First-principles data

According to HSE06 + SOC, electrons as charge carriers in Ga3AsS3 (space group Cm) has a max. power factor/τ (T = 300 K) of 3.9 ×10¹⁰ W/(m K² s), a max. power factor/τ (T = 600 K) of 15 ×10¹⁰ W/(m K² s) and a max. power factor/τ (T = 900 K) of 35 ×10¹⁰ W/(m K² s).